First-principles data

compound  space group  functional  remark  result
Sr2NbO3N  Cmcm, no. 63  r2SCAN+SOC  The undoped crystal's own electrons and holes change the coefficient by 10 μV/K or more up to 10¹⁸ per cm³ at 900 K, and the second set's often at heavier doping and lower temperature too. Those values hang on the gap, and on giving electrons and holes the same relaxation time. r2SCAN usually makes a gap too narrow. HSE06 gives these bands a gap of 1.52 eV  intrinsic electrical conductivity divided by the relaxation time at 600 K 0.0011 ×10¹⁸ per Ω m s; intrinsic electrical conductivity divided by the relaxation time at 900 K 0.038 ×10¹⁸ per Ω m s
trigonal tellurium  P3121, no. 152  r2SCAN+SOC  The undoped crystal's own electrons and holes change the coefficient by 10 μV/K or more up to 10¹⁸ per cm³ at 300 K, up to 10¹⁹ at 600 K and up to 10²⁰ at 900 K, and the second set's often at heavier doping and lower temperature too. Those values hang on the gap, and on giving electrons and holes the same relaxation time. r2SCAN usually makes a gap too narrow. HSE06 gives these bands a gap of 0.37 eV  a-axis electrical conductivity per relaxation time σ/τ of the undoped material at 300 K 0.045 ×10¹⁸ per Ω m s; a-axis electrical conductivity per relaxation time σ/τ of the undoped material at 600 K 0.53 ×10¹⁸ per Ω m s; a-axis electrical conductivity per relaxation time σ/τ of the undoped material at 900 K 2.1 ×10¹⁸ per Ω m s; ratio of c-axis electrical conductivity to relaxation time at 300 K without doping 0.048 ×10¹⁸ per Ω m s; ratio of c-axis electrical conductivity to relaxation time at 600 K without doping 0.80 ×10¹⁸ per Ω m s; ratio of c-axis electrical conductivity to relaxation time at 900 K without doping 4.1 ×10¹⁸ per Ω m s
MgHg4Se5 (magnesium mercury selenide)  I-4m2, no. 119  HSE06+SOC  -  intrinsic electrical conductivity divided by the relaxation time at 300 K 0.0025 ×10¹⁸ per Ω m s; intrinsic electrical conductivity divided by the relaxation time at 600 K 0.15 ×10¹⁸ per Ω m s; intrinsic electrical conductivity divided by the relaxation time at 900 K 0.66 ×10¹⁸ per Ω m s
Al2AsP  P-4m2  HSE06+SOC  -  intrinsic electrical conductivity divided by the relaxation time at 900 K 5.5e-05 ×10¹⁸ per Ω m s
spinel MgSc2Se4  Fd-3m  HSE06+SOC  -  intrinsic electrical conductivity divided by the relaxation time at 900 K 3.9e-05 ×10¹⁸ per Ω m s
antiperovskite Ca3BiN  -  HSE06+SOC  -  intrinsic electrical conductivity divided by the relaxation time at 300 K 7.1e-06 ×10¹⁸ per Ω m s; intrinsic electrical conductivity divided by the relaxation time at 600 K 0.0088 ×10¹⁸ per Ω m s; intrinsic electrical conductivity divided by the relaxation time at 900 K 0.12 ×10¹⁸ per Ω m s
LaGaOSe2  Pca21, no. 29  r2SCAN+SOC  -  intrinsic electrical conductivity divided by the relaxation time at 900 K 2.2e-05 ×10¹⁸ per Ω m s
Hg4Te2SeS  I-42m, no. 121  r2SCAN+SOC  The undoped crystal's own electrons and holes change the coefficient by 10 μV/K or more up to 10¹⁹ per cm³ at 300 K, up to 10²⁰ at 600 K and up to 10²⁰ at 900 K, and the second set's often at heavier doping and lower temperature too. Those values, of which some even have their sign reversed, hang on the gap, and on giving electrons and holes the same relaxation time. r2SCAN usually makes a gap too narrow. HSE06 gives these bands no gap  intrinsic electrical conductivity divided by the relaxation time at 300 K 0.66 ×10¹⁸ per Ω m s; intrinsic electrical conductivity divided by the relaxation time at 600 K 2.0 ×10¹⁸ per Ω m s; intrinsic electrical conductivity divided by the relaxation time at 900 K 3.7 ×10¹⁸ per Ω m s
Zn3Te2Se  Cc, no. 9  r2SCAN+SOC  -  intrinsic electrical conductivity divided by the relaxation time at 900 K 0.00027 ×10¹⁸ per Ω m s
Ta2PdS6  C2/m  r2SCAN+SOC  The undoped crystal's own electrons and holes change the coefficient by 10 μV/K or more up to 10²⁰ per cm³ at 300 K, up to 10²⁰ at 600 K and up to 10²⁰ at 900 K, and the second set's often at heavier doping and lower temperature too. Those values, of which some even have their sign reversed, hang on the overlap, and on giving electrons and holes the same relaxation time. r2SCAN can close a real gap. HSE06 gives these bands a gap of 0.32 eV  σ/τ (undoped, best-conducting axis, 300 K) 26 ×10¹⁸ per Ω m s; σ/τ (undoped, best-conducting axis, 600 K) 47 ×10¹⁸ per Ω m s; σ/τ (undoped, best-conducting axis, 900 K) 66 ×10¹⁸ per Ω m s; intrinsic conductivity per relaxation time σ/τ at 300 K along the second most conductive axis 3.2 ×10¹⁸ per Ω m s; intrinsic conductivity per relaxation time σ/τ at 600 K along the second most conductive axis 5.9 ×10¹⁸ per Ω m s; intrinsic conductivity per relaxation time σ/τ at 900 K along the second most conductive axis 8.3 ×10¹⁸ per Ω m s
ZnSn2O5 (zinc tin oxide)  Cmcm, no. 63  r2SCAN+SOC  -  a-axis electrical conductivity per relaxation time σ/τ of the undoped material at 900 K 0.00042 ×10¹⁸ per Ω m s; conductivity-to-relaxation-time ratio (undoped, b direction, 900 K) 0.00042 ×10¹⁸ per Ω m s; ratio of c-axis electrical conductivity to relaxation time at 900 K without doping 0.00067 ×10¹⁸ per Ω m s
LaAs2P3  P21/m, no. 11  r2SCAN+SOC  The undoped crystal's own electrons and holes change the coefficient by 10 μV/K or more up to 10²⁰ per cm³ at 300 K, up to 10²⁰ at 600 K and up to 10²⁰ at 900 K, and the second set's often at heavier doping and lower temperature too. Those values, of which some even have their sign reversed, hang on the overlap, and on giving electrons and holes the same relaxation time. r2SCAN can close a real gap. HSE06 gives these bands a gap of 0.09 eV  intrinsic electrical conductivity divided by the relaxation time at 300 K 4.8 ×10¹⁸ per Ω m s; intrinsic electrical conductivity divided by the relaxation time at 600 K 8.7 ×10¹⁸ per Ω m s; intrinsic electrical conductivity divided by the relaxation time at 900 K 13 ×10¹⁸ per Ω m s
Ge5Te4Se  I4/mmm, no. 139  r2SCAN+SOC  The undoped crystal's own electrons and holes change the coefficient by 10 μV/K or more up to 10¹⁸ per cm³ at 300 K, up to 10¹⁹ at 600 K and up to 10²⁰ at 900 K, and the second set's often at heavier doping and lower temperature too. Those values hang on the gap, and on giving electrons and holes the same relaxation time. r2SCAN usually makes a gap too narrow. HSE06 gives these bands a gap of 0.25 eV  a-axis electrical conductivity per relaxation time σ/τ of the undoped material at 600 K 8.9 ×10¹⁸ per Ω m s; a-axis electrical conductivity per relaxation time σ/τ of the undoped material at 900 K 21 ×10¹⁸ per Ω m s; ratio of c-axis electrical conductivity to relaxation time at 600 K without doping 5.9 ×10¹⁸ per Ω m s; ratio of c-axis electrical conductivity to relaxation time at 900 K without doping 15 ×10¹⁸ per Ω m s
Cu2HgGeSeS3  Cm, no. 8  r2SCAN+SOC  The undoped crystal's own electrons and holes change the coefficient by 10 μV/K or more up to 10¹⁸ per cm³ at 300 K, up to 10¹⁹ at 600 K and up to 10²⁰ at 900 K, and the second set's often at heavier doping and lower temperature too. Those values, of which some even have their sign reversed, hang on the gap, and on giving electrons and holes the same relaxation time. r2SCAN usually makes a gap too narrow. HSE06 gives these bands a gap of 0.95 eV  intrinsic electrical conductivity divided by the relaxation time at 300 K 0.023 ×10¹⁸ per Ω m s; intrinsic electrical conductivity divided by the relaxation time at 600 K 0.48 ×10¹⁸ per Ω m s; intrinsic electrical conductivity divided by the relaxation time at 900 K 1.6 ×10¹⁸ per Ω m s
C11H9CuIN3O  P-1  r2SCAN+SOC  The undoped crystal's own electrons and holes change the coefficient by 10 μV/K or more up to 10¹⁹ per cm³ at 900 K, and the second set's often at heavier doping and lower temperature too. Those values, of which some even have their sign reversed, hang on the gap, and on giving electrons and holes the same relaxation time. r2SCAN usually makes a gap too narrow. HSE06 gives these bands a gap of 2.62 eV; The holes are so heavy that they may hop rather than move in bands, which the calculation assumes  σ/τ (undoped, best-conducting axis, 900 K) 0.0023 ×10¹⁸ per Ω m s; intrinsic conductivity per relaxation time σ/τ at 900 K along the second most conductive axis 0.00076 ×10¹⁸ per Ω m s; undoped conductivity-to-relaxation-time ratio in the third most conductive principal direction at 900 K 0.00019 ×10¹⁸ per Ω m s
stannite Ag2CdGeSe4  -  HSE06+SOC  -  a-axis electrical conductivity per relaxation time σ/τ of the undoped material at 600 K 0.0012 ×10¹⁸ per Ω m s; a-axis electrical conductivity per relaxation time σ/τ of the undoped material at 900 K 0.035 ×10¹⁸ per Ω m s; ratio of c-axis electrical conductivity to relaxation time at 600 K without doping 0.0011 ×10¹⁸ per Ω m s; ratio of c-axis electrical conductivity to relaxation time at 900 K without doping 0.032 ×10¹⁸ per Ω m s
Tl3BSe3  P21/m, no. 11  HSE06+SOC  -  σ/τ (undoped, best-conducting axis, 600 K) 0.00020 ×10¹⁸ per Ω m s; σ/τ (undoped, best-conducting axis, 900 K) 0.013 ×10¹⁸ per Ω m s; intrinsic conductivity per relaxation time σ/τ at 600 K along the second most conductive axis 0.00019 ×10¹⁸ per Ω m s; intrinsic conductivity per relaxation time σ/τ at 900 K along the second most conductive axis 0.012 ×10¹⁸ per Ω m s; undoped conductivity-to-relaxation-time ratio in the third most conductive principal direction at 600 K 8.7e-05 ×10¹⁸ per Ω m s; undoped conductivity-to-relaxation-time ratio in the third most conductive principal direction at 900 K 0.0057 ×10¹⁸ per Ω m s
Na2PdC2 (sodium palladium carbide)  P-3m1, no. 164  r2SCAN+SOC  The undoped crystal's own electrons and holes change the coefficient by 10 μV/K or more up to 10¹⁹ per cm³ at 900 K, and the second set's often at heavier doping and lower temperature too. Those values hang on the gap, and on giving electrons and holes the same relaxation time. r2SCAN usually makes a gap too narrow. HSE06 gives these bands a gap of 1.49 eV  intrinsic electrical conductivity divided by the relaxation time at 600 K 0.0020 ×10¹⁸ per Ω m s; intrinsic electrical conductivity divided by the relaxation time at 900 K 0.080 ×10¹⁸ per Ω m s
ZnIn2SnP4 (zinc indium tin phosphide)  I-42m, no. 121  r2SCAN+SOC  -  a-axis electrical conductivity per relaxation time σ/τ of the undoped material at 600 K 0.00014 ×10¹⁸ per Ω m s; a-axis electrical conductivity per relaxation time σ/τ of the undoped material at 900 K 0.0084 ×10¹⁸ per Ω m s; ratio of c-axis electrical conductivity to relaxation time at 600 K without doping 0.00013 ×10¹⁸ per Ω m s; ratio of c-axis electrical conductivity to relaxation time at 900 K without doping 0.0075 ×10¹⁸ per Ω m s
C40 CrSi2  P6222  HSE06+SOC  -  a-axis electrical conductivity per relaxation time σ/τ of the undoped material at 900 K 0.0030 ×10¹⁸ per Ω m s; ratio of c-axis electrical conductivity to relaxation time at 900 K without doping 0.0047 ×10¹⁸ per Ω m s
Cs2UO2Br4  P21/c  r2SCAN+SOC  The holes are so heavy that they may hop rather than move in bands, which the calculation assumes  intrinsic conductivity per relaxation time σ/τ at 900 K along the second most conductive axis 1.1e-05 ×10¹⁸ per Ω m s; undoped conductivity-to-relaxation-time ratio in the third most conductive principal direction at 900 K 8e-06 ×10¹⁸ per Ω m s
InAlO2  R-3m  r2SCAN+SOC  The undoped crystal's own electrons and holes change the coefficient by 10 μV/K or more up to 10¹⁸ per cm³ at 300 K, up to 10¹⁹ at 600 K and up to 10¹⁹ at 900 K, and the second set's often at heavier doping and lower temperature too. Those values hang on the gap, and on giving electrons and holes the same relaxation time. r2SCAN usually makes a gap too narrow. HSE06 gives these bands a gap of 0.38 eV  a-axis electrical conductivity per relaxation time σ/τ of the undoped material at 300 K 0.18 ×10¹⁸ per Ω m s; a-axis electrical conductivity per relaxation time σ/τ of the undoped material at 600 K 3.8 ×10¹⁸ per Ω m s; a-axis electrical conductivity per relaxation time σ/τ of the undoped material at 900 K 12 ×10¹⁸ per Ω m s; ratio of c-axis electrical conductivity to relaxation time at 300 K without doping 0.0079 ×10¹⁸ per Ω m s; ratio of c-axis electrical conductivity to relaxation time at 600 K without doping 0.15 ×10¹⁸ per Ω m s; ratio of c-axis electrical conductivity to relaxation time at 900 K without doping 0.46 ×10¹⁸ per Ω m s
Ag2ZnSiTe4  I-42m  HSE06+SOC  -  intrinsic electrical conductivity divided by the relaxation time at 600 K 0.0015 ×10¹⁸ per Ω m s; intrinsic electrical conductivity divided by the relaxation time at 900 K 0.037 ×10¹⁸ per Ω m s
Sb4Se3  R-3m, no. 166  HSE06+SOC  -  a-axis electrical conductivity per relaxation time σ/τ of the undoped material at 300 K 33 ×10¹⁸ per Ω m s; a-axis electrical conductivity per relaxation time σ/τ of the undoped material at 600 K 30 ×10¹⁸ per Ω m s; a-axis electrical conductivity per relaxation time σ/τ of the undoped material at 900 K 30 ×10¹⁸ per Ω m s